## bilayer with InSe on top of PtSeS
r²SCAN+rVV10 results
interlayer binding energy per unit area: 13.0 meV/Å²
d_int: 3.41 Å
interface dipole barrier: -0.00119 eV

## bilayer with PtTeSe on top of ZrNBr
r²SCAN+rVV10 results
interlayer binding energy per unit area: 13.6 meV/Å²
d_int: 3.48 Å
interface dipole barrier: 0.138 eV